[HSE06 hybrid DFT] NbVAu2 (P4/mmm, No. 123), +1.5% biaxial strain in the (110) plane: wavenumber of the lowest-lying optical phonon at the Brillouin zone centre (negative if imaginary) = 65.96 1/cm
[r2SCAN meta-GGA] Mn3Fe (P4/mmm, No. 123): formation energy from the elements = 0.05 eV atom⁻¹
[r2SCAN meta-GGA] CeZnGeO (P4/nmm, No. 129): average Bader volume of Ce = 18.1 Å³, average Bader volume of Zn = 15.2 Å³, average Bader volume of Ge = 24.4 Å³, average Bader volume of O = 12.0 Å³
[r2SCAN meta-GGA] Ta4AlB10 (P6/mmm, No. 191) (remark: metallic, and in good metals electrons carry most of the heat): B/G = 1.58, longitudinal sound velocity vL = 6.94 km s⁻¹, sound velocity vT (shear mode) = 4.06 km s⁻¹, average sound velocity = 4.51 km s⁻¹, ΘD = 644 K, lower limit of lattice thermal conductivity = 1.9 W/(m K)
[r2SCAN meta-GGA] Hf2Ga2Al (Fdd2, No. 43): density of states at the Fermi level = 0.48 per eV per atom
[MACE-MPA-0 (machine-learned potential)] Ti3S5Te (P3m1), P substituting for Te, 1 in 4 (remark: doubtful: it includes the strain energy of another functional's geometry): ΔE_sub = 0.66 eV
[r²SCAN+rVV10] Ce2PbAt2 (P-3m1): mh* (ab plane) = 22 m0
[r2SCAN meta-GGA] MgFeRh14 (P4/mmm, No. 123): per-atom electron population of the occupied Fe(3d) states = 6.4, centroid of the occupied Fe 3d PDOS (EF = 0) = -3.66 eV, per-atom electron population of the occupied Rh(4d) states = 8.2, centroid of the occupied Rh 4d PDOS (EF = 0) = -2.95 eV
[r2SCAN meta-GGA] VMoP (Pnma, No. 62): main component Vzz of the EFG tensor at V = -1.58 ×10²¹ V/m², electric field gradient asymmetry η at the vanadium nucleus = 0.05, V quadrupolar coupling constant CQ (absolute value) = 1.99 MHz, highest NQR transition frequency for V = 0.426 MHz, main component Vzz of the EFG tensor at Mo = -4.04 ×10²¹ V/m², electric field gradient asymmetry η at the molybdenum nucleus = 0.01
[r²SCAN + SOC] stannite Ag2CdGeSe4 (I-42m, No. 121) (remark: The undoped crystal's own electrons and holes change the coefficient by 10 μV/K or more up to 10¹⁹ per cm³ at 600 K and up to 10²⁰ at 900 K, and the second set's often at heavier doping and lower temperature too. Those values, of which some even have their sign reversed, hang on the gap, and on giving electrons and holes the same relaxation time. r2SCAN usually makes a gap too narrow. HSE06 gives these bands a gap of 0.81 eV): electrical conductivity per relaxation time σ/τ of the undoped material at room temperature = 0.0066 ×10¹⁸ per Ω m s, electrical conductivity per relaxation time σ/τ of the undoped material at 600 K = 0.26 ×10¹⁸ per Ω m s, electrical conductivity per relaxation time σ/τ of the undoped material at 900 K = 1.1 ×10¹⁸ per Ω m s
[HSE06 hybrid DFT] CdO (cadmium monoxide) (P63mc, No. 186): computed lowest direct bandgap = 1.04 eV, computed band gap in the presence of spin-orbit coupling = 1.02 eV, computed smallest direct gap including spin–orbit coupling (SOC) = 1.02 eV [measured: CdO (Fm-3m): smallest direct gap = 2.29 eV (polycrystal, optical, degenerate n-type, annealed at 1000 C, Burstein-shifted, photocurrent spectroscopy), optical gap = 2.3 eV (direct)]
[r²SCAN+rVV10] PbBi6Te10 (R-3m, No. 166), at 300 K: frequency below which phonons contribute 50% of κL = 30 1/cm, frequency below which phonons contribute 90% of κL = 84 1/cm
[r2SCAN meta-GGA] Ta5Mo2 (P-1, No. 2): average volume per atom = 17.3 Å^3/atom
[r2SCAN meta-GGA] TiCrIrAl (F-43m, No. 216): μ0M = 0.41 T, spin polarization at the Fermi level = -100 %
[r2SCAN meta-GGA] Co60B28C6W6 amorphous alloy (remark: a learned potential made the glass): harmonic heat capacity at 500 K = 0.458 kJ/(kg K), harmonic heat capacity at 600 K = 0.469 kJ/(kg K)
[r2SCAN meta-GGA] La3AuC (C2/m): per-atom electron population of the occupied La(5d) states = 2.1, per-atom electron population of the occupied La(4f) states = 0.2, centroid of the occupied La 4f PDOS (EF = 0) = -1.65 eV, per-atom electron population of the occupied Au(5d) states = 9.6, centroid of the occupied Au 5d PDOS (EF = 0) = -4.88 eV, per-atom electron population of the occupied C(2p) states = 3.1
[r²SCAN shifted to the HSE06 gap] In4SnS8 (stannum indium sulfide) (R3m, No. 160): computed absorption onset relative to the band gap = 0.90 eV, direct optical absorption onset E_onset at 10 μm⁻¹ = 3.35 eV, α at 589 nm (direct transitions only) = 0.94 per μm, theoretical maximum power conversion efficiency of a 0.5 μm thick solar cell from direct absorption = 17.5 %
[HSE06 hybrid DFT] Al5P3Se3 (Pmm2, No. 25): computed lowest direct bandgap = 1.75 eV, computed band gap in the presence of spin-orbit coupling = 1.67 eV
[r2SCAN meta-GGA] Na2MnGe2S6 (Cc, No. 9): DOS effective mass md* of the conduction band = 2.0 m0, effective DOS Nc (T = 300 K) = 7.1e+19 cm⁻³, energy offset of the next same-spin conduction band = 0.00 eV, hole effective mass mh* = 6.4 m0, DOS effective mass m*_DOS (holes) = 5.3 m0, NV (300 K) = 3e+20 cm⁻³
[HSE06 + SOC] CsBiO2 (C2/c, No. 15), p-type conduction: S (300 K, doping 1e+18 cm⁻³) = 674 μV K⁻¹, S (300 K, doping 1e+19 cm⁻³) = 476 μV K⁻¹, S (300 K, doping 1e+20 cm⁻³) = 282 μV K⁻¹, S (300 K, doping 1e+21 cm⁻³) = 112 μV K⁻¹
[rev-vdW-DF2] AlSeF7 (P-1, No. 2): average volume per atom = 14.7 Å^3/atom
[r2SCAN meta-GGA] SrAgCdF6 (C2): Ag local moment = 0.59 μ_B
[r2SCAN meta-GGA] Mn2Ni3Si3 (P21/m, No. 11), no spin: average volume per atom = 11.1 Å^3/atom
[r2SCAN meta-GGA] KSc2Ta7C9 (P4/mmm): formation energy from the elements = -0.57 eV atom⁻¹